Simulation summary

NH4CN7 [P21] / r²SCAN+rVV10 / energy above hull: 311 meV/atom / cohesive energy: 4.14 eV/atom / density: 1.72 g/cm³
BaAs2Se4 [Cc] / r²SCAN+rVV10 / energy above hull: 76 meV/atom / cohesive energy: 3.49 eV/atom / density: 5.00 g/cm³
YCu2ScO2Se2 [P4mm] / r2SCAN / energy above hull: 52 meV/atom / cohesive energy: 5.42 eV/atom / density: 6.01 g/cm³
Cs2LiCeCl6 [Fm-3m] / r²SCAN+U / energy above hull: 1 meV/atom / density: 3.40 g/cm³
LiCm(CO3)2 [C2/c] / r2SCAN / energy above hull: 0.0 meV/atom / cohesive energy: 6.02 eV/atom / density: 5.75 g/cm³ / net moment: 7 μB per formula unit / formation energy with spin-orbit coupling: -2.244 eV/atom
C6H9ClN2 [P-1] / r²SCAN+rVV10 / energy above hull: 248 meV/atom / cohesive energy: 4.45 eV/atom / density: 1.43 g/cm³
BaCm2Si2S8 [Cc] / r2SCAN / energy above hull: 0.0 meV/atom / cohesive energy: 4.95 eV/atom / density: 4.90 g/cm³ / net moment: 14 μB per formula unit / formation energy with spin-orbit coupling: -1.660 eV/atom
palladium dioxide (PdO2) [Pnnm] / r2SCAN / energy above hull: 0.0 meV/atom / cohesive energy: 3.71 eV/atom / density: 7.33 g/cm³ [observed: PdO2 (rutile, P42/mnm): density = 7.44 g/cm³ (powder, pycnometric)]
ErYCu2O2S2 [P4mm] / r2SCAN (remark: 4f levels left out) / energy above hull: 39 meV/atom / density: 6.66 g/cm³
CuV(PO4)2 [P21/m] / r2SCAN / energy above hull: 35 meV/atom / cohesive energy: 5.32 eV/atom / density: 3.75 g/cm³
NaLaIn2Br6 [R3] / r²SCAN+rVV10 / energy above hull: 68 meV/atom / cohesive energy: 3.46 eV/atom / density: 4.10 g/cm³
C14H15NO6 [P-1] / r²SCAN+rVV10 / energy above hull: 307 meV/atom / cohesive energy: 4.85 eV/atom / density: 1.46 g/cm³
ZnSnSbAs [R3m] / r²SCAN+rVV10 / energy above hull: 40 meV/atom / cohesive energy: 2.88 eV/atom / density: 5.67 g/cm³ / formation energy with spin-orbit coupling: -0.125 eV/atom
Pr2O2IBr [P4mm] / r²SCAN+rVV10 (remark: 4f levels left out) / energy above hull: 9 meV/atom / density: 6.11 g/cm³ / formation energy with spin-orbit coupling: -3.053 eV/atom
K2NaLiTe2 [Ibam] / r²SCAN+rVV10 / energy above hull: 16 meV/atom / cohesive energy: 2.82 eV/atom / density: 3.16 g/cm³ / formation energy with spin-orbit coupling: -1.212 eV/atom
Li3Dy2HoSe6 [C2/m] / r2SCAN (remark: 4f levels left out) / energy above hull: 0.0 meV/atom / density: 5.92 g/cm³
HgNp2Br6 [P-31m] / r²SCAN+rVV10 / energy above hull: 172 meV/atom / cohesive energy: 3.73 eV/atom / density: 5.34 g/cm³ / formation energy with spin-orbit coupling: -1.500 eV/atom
C8H18Cl3FeN2O6 [C2] / r²SCAN+U+rVV10 / energy above hull: 156 meV/atom / density: 1.85 g/cm³
C16H14N4 [P-1] / r²SCAN+rVV10 / energy above hull: 183 meV/atom / cohesive energy: 5.16 eV/atom / density: 1.40 g/cm³
NaEuMnH6 [F-43m] / r2SCAN / energy above hull: 0.0 meV/atom / cohesive energy: 2.64 eV/atom / density: 4.18 g/cm³
Sr2ScUO6 [P21/c] / r²SCAN+U / energy above hull: 0.0 meV/atom / density: 6.41 g/cm³
Cs2RbCoF6 [Immm] / r²SCAN+U / energy above hull: 0.0 meV/atom / density: 4.50 g/cm³
CsK2TcBr8 [P2/m] / r²SCAN+rVV10 / energy above hull: 44 meV/atom / cohesive energy: 3.04 eV/atom / density: 4.13 g/cm³
K3Y3MnS8 [R-3m] / r²SCAN+rVV10 / energy above hull: 82 meV/atom / cohesive energy: 4.77 eV/atom / density: 2.98 g/cm³